Simulation summary

Within r2SCAN meta-GGA, Mg5In4Ga2 [#55] is found to have an In 5s projected DOS at the Fermi level (states/eV per In atom) of 0.094, an In 5p projected DOS at the Fermi level (states/eV per In atom) of 0.37, a Ga 4s projected DOS at the Fermi level (states/eV per Ga atom) of 0.060 and a Ga 4p projected DOS at the Fermi level (states/eV per Ga atom) of 0.41.

Within r2SCAN meta-GGA, Mg3AgIn [Pm-3m] is found to have an Ag 4d projected DOS at the Fermi level (states/eV per Ag atom) of 0.031, an In 5s projected DOS at the Fermi level (states/eV per In atom) of 0.077 and an In 5p projected DOS at the Fermi level (states/eV per In atom) of 0.46.

La4S7 [#121] was studied in r2SCAN meta-GGA, where its La 5d projected DOS at the Fermi level (states/eV per La atom) equals 0.017, its La 4f projected DOS at the Fermi level (states/eV per La atom) equals 0.013 and its S 3p projected DOS at the Fermi level (states/eV per S atom) equals 0.12.

Within r2SCAN meta-GGA, Ca2Zn3Al6 [#189] is found to have a Ca 3d projected DOS at the Fermi level (states/eV per Ca atom) of 0.44, a Zn 3d projected DOS at the Fermi level (states/eV per Zn atom) of 0.012 and an Al 3p projected DOS at the Fermi level (states/eV per Al atom) of 0.28.

Sc4CuC2S [#187] was studied in r2SCAN meta-GGA, where its Sc 3d projected DOS at the Fermi level (states/eV per Sc atom) equals 0.61, its Cu 3d projected DOS at the Fermi level (states/eV per Cu atom) equals 0.057, its C 2p projected DOS at the Fermi level (states/eV per C atom) equals 0.050 and its S 3p projected DOS at the Fermi level (states/eV per S atom) equals 0.027.

Within r2SCAN meta-GGA, BaPtGa3 [#63] is found to have a Ba 5d projected DOS at the Fermi level (states/eV per Ba atom) of 0.35, a Pt 5d projected DOS at the Fermi level (states/eV per Pt atom) of 0.23, a Ga 4s projected DOS at the Fermi level (states/eV per Ga atom) of 0.043 and a Ga 4p projected DOS at the Fermi level (states/eV per Ga atom) of 0.29.

Within r2SCAN meta-GGA, Sr2Au4GaGe3 [#115] is found to have a Sr 4d projected DOS at the Fermi level (states/eV per Sr atom) of 0.38, an Au 5d projected DOS at the Fermi level (states/eV per Au atom) of 0.12, a Ga 4s projected DOS at the Fermi level (states/eV per Ga atom) of 0.11, a Ga 4p projected DOS at the Fermi level (states/eV per Ga atom) of 0.42, a Ge 4s projected DOS at the Fermi level (states/eV per Ge atom) of 0.053 and a Ge 4p projected DOS at the Fermi level (states/eV per Ge atom) of 0.51.

Within r2SCAN meta-GGA, Y4ScS5 [I4/mmm] is found to have an Y 4d projected DOS at the Fermi level (states/eV per Y atom) of 0.71, a Sc 3d projected DOS at the Fermi level (states/eV per Sc atom) of 1.19 and a S 3p projected DOS at the Fermi level (states/eV per S atom) of 0.076.

IrPd2Al3 [#123] was studied in r2SCAN meta-GGA, where its Ir 5d projected DOS at the Fermi level (states/eV per Ir atom) equals 0.22, its Pd 4d projected DOS at the Fermi level (states/eV per Pd atom) equals 0.18 and its Al 3p projected DOS at the Fermi level (states/eV per Al atom) equals 0.20.

Ca3Au4Ge4 [#71] was studied in r2SCAN meta-GGA, where its Ca 3d projected DOS at the Fermi level (states/eV per Ca atom) equals 0.33, its Au 5d projected DOS at the Fermi level (states/eV per Au atom) equals 0.13, its Ge 4s projected DOS at the Fermi level (states/eV per Ge atom) equals 0.039 and its Ge 4p projected DOS at the Fermi level (states/eV per Ge atom) equals 0.57.

Within r2SCAN meta-GGA, Ba2CuGeSi2 [#69] is found to have a Ba 5d projected DOS at the Fermi level (states/eV per Ba atom) of 0.20, a Cu 3d projected DOS at the Fermi level (states/eV per Cu atom) of 0.027, a Ge 4s projected DOS at the Fermi level (states/eV per Ge atom) of 0.009, a Ge 4p projected DOS at the Fermi level (states/eV per Ge atom) of 0.087 and a Si 3p projected DOS at the Fermi level (states/eV per Si atom) of 0.16.

Within r2SCAN meta-GGA, CaFe6Ge6 [#191] is found to have a Ca 3d projected DOS at the Fermi level (states/eV per Ca atom) of 0.17, a Fe 3d projected DOS at the Fermi level (states/eV per Fe atom) of 0.38, a Ge 4s projected DOS at the Fermi level (states/eV per Ge atom) of 0.023 and a Ge 4p projected DOS at the Fermi level (states/eV per Ge atom) of 0.11.

Within r2SCAN meta-GGA, Ag3SnBr2F6 [#12] is found to have an Ag 4d projected DOS at the Fermi level (states/eV per Ag atom) of 0.71, a Sn 5s projected DOS at the Fermi level (states/eV per Sn atom) of 0.003, a Sn 5p projected DOS at the Fermi level (states/eV per Sn atom) of 0.009, a Br 4p projected DOS at the Fermi level (states/eV per Br atom) of 0.93 and a F 2p projected DOS at the Fermi level (states/eV per F atom) of 0.063.

Within r2SCAN meta-GGA, NbReSi [Ima2] is found to have a Nb 4d projected DOS at the Fermi level (states/eV per Nb atom) of 0.59, a Re 5d projected DOS at the Fermi level (states/eV per Re atom) of 0.54 and a Si 3p projected DOS at the Fermi level (states/eV per Si atom) of 0.073.

Sc4Ta2In3N3 [#15] was studied in r2SCAN meta-GGA, where its Sc 3d projected DOS at the Fermi level (states/eV per Sc atom) equals 0.31, its Ta 5d projected DOS at the Fermi level (states/eV per Ta atom) equals 0.46, its In 5s projected DOS at the Fermi level (states/eV per In atom) equals 0.028, its In 5p projected DOS at the Fermi level (states/eV per In atom) equals 0.15 and its N 2p projected DOS at the Fermi level (states/eV per N atom) equals 0.036.

PdPt4Te8 [#166] was studied in r²SCAN+rVV10, where its Pd 4d projected DOS at the Fermi level (states/eV per Pd atom) equals 0.53, its Pt 5d projected DOS at the Fermi level (states/eV per Pt atom) equals 0.19, its Te 5s projected DOS at the Fermi level (states/eV per Te atom) equals 0.016 and its Te 5p projected DOS at the Fermi level (states/eV per Te atom) equals 0.41.

Within r2SCAN meta-GGA, Ca3LaCo8P8 [#123] is found to have a Ca 3d projected DOS at the Fermi level (states/eV per Ca atom) of 0.30, a La 5d projected DOS at the Fermi level (states/eV per La atom) of 0.79, a La 4f projected DOS at the Fermi level (states/eV per La atom) of 0.11, a Co 3d projected DOS at the Fermi level (states/eV per Co atom) of 0.65 and a P 3p projected DOS at the Fermi level (states/eV per P atom) of 0.25.

AuSn2 [#58] was studied in r2SCAN meta-GGA, where its Au 5d projected DOS at the Fermi level (states/eV per Au atom) equals 0.044, its Sn 5s projected DOS at the Fermi level (states/eV per Sn atom) equals 0.044 and its Sn 5p projected DOS at the Fermi level (states/eV per Sn atom) equals 0.37.

Within r2SCAN meta-GGA, SrRhPdSb2 [P4/nmm] is found to have a Sr 4d projected DOS at the Fermi level (states/eV per Sr atom) of 0.37, a Rh 4d projected DOS at the Fermi level (states/eV per Rh atom) of 0.52, a Pd 4d projected DOS at the Fermi level (states/eV per Pd atom) of 0.33, a Sb 5s projected DOS at the Fermi level (states/eV per Sb atom) of 0.054 and a Sb 5p projected DOS at the Fermi level (states/eV per Sb atom) of 0.45.

Ti4N3 [#139] was studied in r2SCAN meta-GGA, where its Ti 3d projected DOS at the Fermi level (states/eV per Ti atom) equals 0.82 and its N 2p projected DOS at the Fermi level (states/eV per N atom) equals 0.088.

MgRhPtAl [F-43m] was studied in r2SCAN meta-GGA, where its Rh 4d projected DOS at the Fermi level (states/eV per Rh atom) equals 0.77, its Pt 5d projected DOS at the Fermi level (states/eV per Pt atom) equals 0.32 and its Al 3p projected DOS at the Fermi level (states/eV per Al atom) equals 0.36.

La5GaSn2 [I4/mcm] was studied in r2SCAN meta-GGA, where its La 5d projected DOS at the Fermi level (states/eV per La atom) equals 0.95, its La 4f projected DOS at the Fermi level (states/eV per La atom) equals 0.076, its Ga 4s projected DOS at the Fermi level (states/eV per Ga atom) equals 0.019, its Ga 4p projected DOS at the Fermi level (states/eV per Ga atom) equals 0.30, its Sn 5s projected DOS at the Fermi level (states/eV per Sn atom) equals 0.017 and its Sn 5p projected DOS at the Fermi level (states/eV per Sn atom) equals 0.19.

Within r2SCAN meta-GGA, Sc2Ti2N3 [#12] is found to have a Sc 3d projected DOS at the Fermi level (states/eV per Sc atom) of 0.37, a Ti 3d projected DOS at the Fermi level (states/eV per Ti atom) of 0.84 and a N 2p projected DOS at the Fermi level (states/eV per N atom) of 0.049.

Within r2SCAN meta-GGA, Ag3Zn3Ga2 [#12] is found to have an Ag 4d projected DOS at the Fermi level (states/eV per Ag atom) of 0.038, a Zn 3d projected DOS at the Fermi level (states/eV per Zn atom) of 0.005, a Ga 4s projected DOS at the Fermi level (states/eV per Ga atom) of 0.076 and a Ga 4p projected DOS at the Fermi level (states/eV per Ga atom) of 0.28.